Computed values

* GaSc6Si2 (Immm, no. 71): r2SCAN magnetic moment 0.00 μB/atom
* body-centered tetragonal In(101) on a palmierite-type Ba3P2O8(0001) substrate: r2SCAN+rVV10 shortest distance across 2.93 Å, interface dipole 1.52 eV
* AlMn4V3 (Im-3m, no. 229): r2SCAN mean energy of a set of vacancies 2.46 eV
* β-silicon nitride (P63/m, no. 176), C_Si-O_i pair: HSE06 (remark: C_Si–O_i(+2) can rearrange into a lower defect; C_Si–O_i can rearrange into a lower defect; the host may rearrange around C_Si–O_i(+2)) metastable transition level above valence band (+2/+1) 0.19 eV, metastable transition level below conduction band (+2/+1) 5.58 eV
* AgZr2Sc (Cm, no. 8): r2SCAN unscreened plasma energy of free electrons 2.59 eV, least unscreened plasma energy over polarisations 2.21 eV, lowest plasmon 13.56 eV, plasmonic quality −ε1/ε2 at 633 nm 0.16, sunlight absorbed by an opaque piece 39 %, daylight through a 10 nm film 21 %
* ThCeCs2Se4 (P2/m, no. 10): r2SCAN+rVV10 states at Fermi level with spin-orbit coupling 0.70 per eV per atom
* Bi2Y3Te (P-3m1, no. 164): r2SCAN+rVV10 nearest neighbours (Y–Bi) 3.10 Å, nearest neighbours (Y–Te) 3.14 Å
* In4SnBi (Pmmn): r2SCAN mean Bader charge (In) 0.13 e, mean Bader charge (Sn) -0.20 e, mean Bader charge (Bi) -0.33 e
* Cs5GeO3N2H3 (C2/m, no. 12), gap: HSE06, wavelength: 589, thickness: 500: r2SCAN with independent particles and HSE06's gap, at long wavelengths long-wave refractive index by independent particles 1.75, long-wave birefringence by independent particles 0.036
* SnCa2SiP4 (I-4, no. 82), in the Cd2SnSiP4 lattice: SOGGA11 electron effective mass 0.70 m_e
* MgLaY (Cmcm): PBEsol (remark: without LO-TO splitting) highest zone-center phonon 208 cm-1
* ZrRu2Si (Fm-3m, no. 225): r2SCAN mean Bader charge (Ru) -0.85 e, mean Bader charge (Zr) 1.61 e, mean Bader charge (Si) 0.09 e